At the r2SCAN+U level, MnAlF5 (space group Cmcm) shows a magnetic moment of 0.00 μB/formula unit.
According to DFT (r2SCAN), ScTaMn4 (space group R3m, rhombohedral) has a magnetic moment of 4.15 μB/formula unit.
At the DFT (r2SCAN) level, K3BaY3Te7 (space group P3m1, trigonal) shows a magnetic moment of 0.00 μB/formula unit.
According to r2SCAN+rVV10, CsSc2Br6 (space group C2/m, monoclinic) has a magnetic moment of 0.00 μB/formula unit.
At the DFT (r2SCAN) level, Ba2TaSbO6 (space group Fm-3m) shows a magnetic moment of 0.00 μB/formula unit.
At the DFT (r2SCAN) level, Cr6CoRh (space group P-4m2, tetragonal) (remark: doubtful; another spin order may be lower) shows a magnetic moment of 3.53 μB/formula unit.
At the revPBE level, Rb2NaCoF6 (space group Fm-3m) (remark: other calculations of this phase find no net moment) shows a magnetic moment of 4.0 μB/formula unit.
At the DFT-PBE level, Lu2MnAl (space group Pbcm) shows a magnetic moment of 0.00 μB/formula unit.
According to r2SCAN+D4, MoNO3(AsO4) (space group C2, monoclinic) has a magnetic moment of 0.00 μB/formula unit.
At the DFT (r2SCAN) level, B2 HfCo (remark: not the ground state; doubtful) shows a magnetic moment of 0.94 μB/formula unit.
According to r2SCAN+rVV10, Ca2La12PtTe13 (space group R-3) has a magnetic moment of 0.00 μB/formula unit.
According to DFT (LDA), Sc2AsS (space group R-3m, rhombohedral) has a magnetic moment of 0.00 μB/formula unit.
According to DFT (r2SCAN), La2InGa2 (space group C2/m) has a magnetic moment of 0.00 μB/formula unit.
At the DFT (r2SCAN) level, CeCoSi (space group P-62m, hexagonal) shows a magnetic moment of 0.00 μB/formula unit.
According to OFR2, Co4GaGe3 (space group R3, rhombohedral) (remark: the magnetic order is undecided) has a magnetic moment of 1.26 μB/formula unit.
According to DFT (r2SCAN), La4AsP2 (space group Cmc21, orthorhombic) has a magnetic moment of 0.67 μB/formula unit.